Computed values

r2SCAN+rVV10 run on cesium thallium fluoride (CsTlF3) (space group #225) finished: enthalpy of formation = -2.48 eV per atom
r²SCAN run on Ti3Fe4Zn (space group P4/mmm) finished: Curie temperature = 1180 K, mean-field ordering temperature = 1510 K, Curie–Weiss θ = 1430 K
HSE06 run on Ruddlesden-Popper Ba2SnO4 finished: calculated minimum direct energy gap = 4.72 eV
r²SCAN run on BaZnCm2S5 (space group #140) finished: hole effective mass in the ab plane = 0.78 m_e, c-axis hole mass mh,c = 0.83 m_e
HSE06 run on Mn6ZnSiN2 (space group #123) finished: net magnetization = 1.57 μ_B/atom
r2SCAN+U+rVV10 run on CsMoH2Br8 (space group #2) finished: valence-band effective DOS at 300 K = 1.3e+20 cm^-3, energy offset ΔE to the next same-spin valence band = 0.01 eV, absolute energy difference between the majority- and minority-spin VBMs = 0.10 eV
r²SCAN run on V5Mn4Ir (space group P4/mmm) finished: Mn spin moment magnitude (with SOC) = 2.76 μ_B, Ir spin moment magnitude (with SOC) = 0.15 μ_B, spin contribution to the total magnetic moment with SOC = 0.16 μB per formula unit
r2SCAN + SOC run on intermetallic Ti2FeCo (space group #123) finished: mL(Co) with spins along the c direction = 0.040 μ_B, orbital moment of Co for a-axis magnetisation = 0.041 μ_B
r2SCAN+rVV10 with HSE06 band edges run on K2SnCl6(110) [Fm-3m]/Ca2SiO4(100) [Pnma] heterostructure finished: valence band discontinuity ΔEv (positive if higher in K2SnCl6) = -1.11 eV, conduction band discontinuity ΔEc (positive if higher in K2SnCl6) = -3.35 eV
MS-PBEl run on silver tin antimonide (Ag4SnSb) (space group #123) (remark: doubtful: it includes the strain energy of another functional's geometry) finished: enthalpy of formation = 0.02 eV per atom
PET-MAD-S 1.6 (machine-learned potential) run on intermetallic Sc6PtAuIn4 (space group #139) finished: enthalpy of formation = -0.71 eV per atom
r²SCAN run on strontium scandium iridium oxide (Sr2ScIrO6) (space group #12) finished: plasma frequency ωp = 2.10 eV, Fermi velocity vF (rms) = 2.69 ×10⁵ m/s, electrical resistivity times electron MFP = 32.5 ×10⁻¹⁶ Ω m², plasma frequency along the direction where it is lowest = 2.06 eV, largest principal value of ωp = 2.17 eV, ρλ product along the best axis = 30.8 ×10⁻¹⁶ Ω m²
r²SCAN run on Sr3Pd2Sn3 (space group Cmcm) finished: interband ε2 averaged over 800–2500 nm = 23
r2SCAN+rVV10 with HSE06 band edges run on BaH2(100) [Pnma]/MoSe2(0001) [P6_3/mmc] heterostructure finished: valence band discontinuity ΔEv (positive if higher in BaH2) = -0.413 eV, conduction band discontinuity ΔEc (positive if higher in BaH2) = 2.07 eV
r²SCAN run on Zr5Sb3Se (space group #193) finished: plasma frequency ωp = 3.02 eV, Fermi velocity vF (rms) = 3.45 ×10⁵ m/s, electrical resistivity times electron MFP = 20.3 ×10⁻¹⁶ Ω m², plasma frequency along the direction where it is lowest = 2.68 eV, largest principal value of ωp = 3.61 eV, ρλ product along the best axis = 14.3 ×10⁻¹⁶ Ω m²
r2SCAN+U+rVV10 run on magnesium cobalt manganese oxide (MgCo5MnO12) (space group #1) finished: Curie–Weiss θ = -34 K, spin-wave bandwidth = 50 meV